{"compound": "ThCuFrS3", "space_group": "Cmcm", "method": "r²SCAN+rVV10", "principal EFG component V_zz at the Fr site [×10²¹ V/m²]": 15.5, "francium electric field gradient (EFG) asymmetry parameter": 0.95, "principal EFG component V_zz at the Cu site [×10²¹ V/m²]": -0.89, "copper electric field gradient (EFG) asymmetry parameter": 0.73, "magnitude of the Cu quadrupole coupling constant [MHz]": 4.73, "highest ν_NQR(Cu) [MHz]": 2.57}
{"compound": "In3Ga2F9", "space_group": "R-3c", "method": "DFT-r2SCAN", "principal EFG component V_zz at the In site [×10²¹ V/m²]": -4.90, "indium electric field gradient (EFG) asymmetry parameter": 0.99, "magnitude of the In quadrupole coupling constant [MHz]": 91.5, "highest ν_NQR(In) [MHz]": 14.0, "principal EFG component V_zz at the Ga site [×10²¹ V/m²]": 1.47, "gallium electric field gradient (EFG) asymmetry parameter": 0.00}
{"compound": "Cs2Al2As2O7", "space_group": "Imm2", "method": "DFT-r2SCAN", "principal EFG component V_zz at the Al site [×10²¹ V/m²]": -1.06, "aluminum electric field gradient (EFG) asymmetry parameter": 0.00, "magnitude of the Al quadrupole coupling constant [MHz]": 3.77, "highest ν_NQR(Al) [MHz]": 1.13, "principal EFG component V_zz at the As site [×10²¹ V/m²]": -24.7, "arsenic electric field gradient (EFG) asymmetry parameter": 0.07}
{"compound": "Sr4SbAt5", "space_group": "C2/m", "method": "r²SCAN+rVV10", "principal EFG component V_zz at the Sb site [×10²¹ V/m²]": 1.59, "antimony electric field gradient (EFG) asymmetry parameter": 0.69, "magnitude of the Sb quadrupole coupling constant [MHz]": 20.9, "highest ν_NQR(Sb) [MHz]": 5.82}